Compound & Symmetry & Case & Method & Result & measured \\
\hline
K2Ag2UTe4 & C2/m & - & r2SCAN+rVV10 & energy above the hull (EAH) 0.0 meV atom⁻¹; cohesive energy E$_{c}$ 3.59 eV/atom; density of states at the Fermi level 0.26 per eV per atom; bare electronic specific heat coefficient γ 5.58 mJ/(mol K²); mass density 6.10 g/cm3; formation energy with SOC -0.897 eV/atom & - \\
Pb$_{2}$BaIF$_{5}$ & #129 & - & r²SCAN & S$_{vib}$ at 50 K 58.5 J/(mol K); S$_{vib}$ at 100 K 138.6 J/(mol K); S$_{vib}$ at 200 K 259.2 J/(mol K); S$_{vib}$ at 298 K 341.1 J/(mol K); S$_{vib}$ at 600 K 492.3 J/(mol K); S$_{vib}$ at 1000 K 605.7 J/(mol K) & - \\
TaNbCo5Ni & P4/mmm & - & PBEsol+DMFT & electronic specific heat coefficient C$_{el}$/T 27.472 mJ/(mol K²) & - \\
VCa$_{2}$O$_{4}$ & #139 & - & PBEsol+DMFT & electronic specific heat coefficient C$_{el}$/T 28.322 mJ/(mol K²) & - \\
SnHfYN$_{3}$ & #62 & - & PET-MAD, harmonic, on a structure that the potential relaxed and DFT didn't & upper edge divided by lower edge of the lowest-frequency gap in the phonon spectrum computed with a machine-learning force field (1 without a gap) 1; zero-point vibrational energy (ZPVE) from a machine-learning interatomic potential 57.1 meV atom⁻¹; harmonic lattice entropy at 298 K from ML force field phonons 140.4 J/(mol K) & - \\
Cu$_{2}$Ir$_{3}$Sr & #191 & - & r²SCAN & energy above the hull (EAH) 64 meV atom⁻¹; cohesive energy E$_{c}$ 5.28 eV/atom; density of states at the Fermi level 0.67 per eV per atom; bare electronic specific heat coefficient γ 9.48 mJ/(mol K²); mass density 13.07 g/cm3; formation energy with SOC -0.143 eV/atom & - \\
Ti4CuN2 & Cmcm & - & r²SCAN & energy above the hull (EAH) 0.0 meV atom⁻¹; cohesive energy E$_{c}$ 5.85 eV/atom; density of states at the Fermi level 0.49 per eV per atom; bare electronic specific heat coefficient γ 8.05 mJ/(mol K²); mass density 5.60 g/cm3 & - \\
Ga$_{2}$Sr$_{4}$Ba & #65 & - & r²SCAN & energy above the hull (EAH) 98 meV atom⁻¹; cohesive energy E$_{c}$ 2.33 eV/atom; density of states at the Fermi level 0.71 per eV per atom; bare electronic specific heat coefficient γ 11.69 mJ/(mol K²); mass density 3.54 g/cm3 & - \\
Al$_{7}$Zr$_{11}$ & #162 & - & a learned potential, harmonic, on a structure that the potential relaxed and DFT didn't & upper edge divided by lower edge of the lowest-frequency gap in the phonon spectrum computed with a machine-learning force field (1 without a gap) 1.09; zero-point vibrational energy (ZPVE) from a machine-learning interatomic potential 35.5 meV atom⁻¹; harmonic lattice entropy at 298 K from ML force field phonons 547 J/(mol K) & - \\
K3CaCe2O6 & C2/m & - & r2SCAN+U & energy above the hull (EAH) 0.0 meV atom⁻¹; density of states at the Fermi level 0.66 per eV per atom; bare electronic specific heat coefficient γ 18.6 mJ/(mol K²); mass density 4.35 g/cm3 & - \\
Rh4InAs3 & Imm2 & - & r²SCAN & energy above the hull (EAH) 0.0 meV atom⁻¹; cohesive energy E$_{c}$ 4.64 eV/atom; density of states at the Fermi level 0.24 per eV per atom; bare electronic specific heat coefficient γ 4.48 mJ/(mol K²); mass density 9.50 g/cm3 & - \\
In2NiTb & Cmcm & - & r²SCAN & S$_{vib}$ at 50 K 21.6 J/(mol K); S$_{vib}$ at 100 K 64.0 J/(mol K); S$_{vib}$ at 200 K 124.0 J/(mol K); S$_{vib}$ at 298 K 162.0 J/(mol K); S$_{vib}$ at 600 K 230.4 J/(mol K); S$_{vib}$ at 1000 K 281.2 J/(mol K) & - \\
ZnNiLaGe & #160 & - & PBEsol+DMFT & electronic specific heat coefficient C$_{el}$/T 5.620 mJ/(mol K²) & - \\
CuRh$_{2}$Ca$_{3}$ & #123 & - & r²SCAN & energy above the hull (EAH) 143 meV atom⁻¹; cohesive energy E$_{c}$ 3.71 eV/atom; density of states at the Fermi level 0.40 per eV per atom; bare electronic specific heat coefficient γ 5.64 mJ/(mol K²); mass density 5.29 g/cm3 & - \\
Sc7Al3 & Immm & - & r²SCAN & energy above the hull (EAH) 16 meV atom⁻¹; cohesive energy E$_{c}$ 4.22 eV/atom; density of states at the Fermi level 0.83 per eV per atom; bare electronic specific heat coefficient γ 19.6 mJ/(mol K²); mass density 3.04 g/cm3 & - \\
Ca4CeNp3N8 & R-3m & - & r²SCAN & energy above the hull (EAH) 3 meV atom⁻¹; cohesive energy E$_{c}$ 5.50 eV/atom; density of states at the Fermi level 0.02 per eV per atom; bare electronic specific heat coefficient γ 1.0 mJ/(mol K²); mass density 7.61 g/cm3; formation energy with SOC -1.530 eV/atom & - \\
WP & #187 & - & PET-OMAD-S (machine-learned potential) & mean linear thermal expansivity at 300 K 4.851 ×10⁻⁶ K⁻¹; Grüneisen parameter at 300 K 1.368; heat capacity at 300 K under constant pressure 42.92 J/(mol K); third-law entropy at 298.15 K 48.04 J/(mol K) & - \\
Zn$_{2}$Au$_{4}$Sr$_{3}$ & #12 & - & r²SCAN & energy above the hull (EAH) 0.0 meV atom⁻¹; cohesive energy E$_{c}$ 3.14 eV/atom; density of states at the Fermi level 0.46 per eV per atom; bare electronic specific heat coefficient γ 9.72 mJ/(mol K²); mass density 8.89 g/cm3; formation energy with SOC -0.694 eV/atom & - \\
Au$_{2}$Ag$_{3}$Sr$_{3}$ & #63 & - & r²SCAN & energy above the hull (EAH) 26 meV atom⁻¹; cohesive energy E$_{c}$ 3.11 eV/atom; density of states at the Fermi level 0.37 per eV per atom; bare electronic specific heat coefficient γ 7.04 mJ/(mol K²); mass density 7.60 g/cm3; formation energy with SOC -0.501 eV/atom & - \\
Zn2SbTi3O8 & R-3m & - & PBEsol+DMFT & electronic specific heat coefficient C$_{el}$/T 22.53 mJ/(mol K²) & - \\
Ga$_{2}$AgSe$_{4}$ & #82 & - & r2SCAN+rVV10 & energy above the hull (EAH) 84 meV atom⁻¹; cohesive energy E$_{c}$ 3.32 eV/atom; density of states at the Fermi level 0.75 per eV per atom; bare electronic specific heat coefficient γ 12.39 mJ/(mol K²); mass density 5.37 g/cm3 & - \\
Co$_{2}$B & #140 & double counting: fixed, bands: pbesol, kelvin: 600 & PBEsol+DMFT at 600 K with a fixed double counting, paramagnetic & paramagnetic DMFT band gap 0.0 eV; DMFT mass enhancement 1.79; DMFT-calculated electronic heat capacity coefficient per f.u. 32.9 mJ/(mol K²); largest dynamically screened local magnetic moment along a single axis in the paramagnetic phase (DMFT) 0.46 Bohr magnetons; largest equal-time local moment ⟨m_z²⟩^(1/2) from dynamical mean-field theory (DMFT) 1.49 Bohr magnetons & Co2B (I4/mcm): band gap 0 eV (a metal, no gap), Sommerfeld coefficient 13.401 mJ/(mol K²) \\
BiPtPd$_{2}$ & #51 & - & r²SCAN & energy above the hull (EAH) 36 meV atom⁻¹; cohesive energy E$_{c}$ 4.21 eV/atom; density of states at the Fermi level 0.39 per eV per atom; bare electronic specific heat coefficient γ 3.72 mJ/(mol K²); mass density 14.67 g/cm3; formation energy with SOC -0.090 eV/atom & - \\
TlCu$_{2}$O$_{10}$Se$_{2}$ & #12 & - & r²SCAN & energy above the hull (EAH) 143 meV atom⁻¹; cohesive energy E$_{c}$ 3.44 eV/atom; density of states at the Fermi level 0.07 per eV per atom; bare electronic specific heat coefficient γ 2.4 mJ/(mol K²); mass density 4.81 g/cm3; formation energy with SOC -0.536 eV/atom & - \\